Calculated properties

According to PBEsol+DMFT at 600 K, paramagnetic, pyrochlore Dy2V2O7 (remark: 4f moments left out; 4f levels left out) has a DMFT instantaneous local magnetic moment of 1.522 μ_B, a local magnetic moment at long times in dynamical mean-field theory of 0.99 μ_B and a PM-state E_gap (DMFT) of 0.3 eV.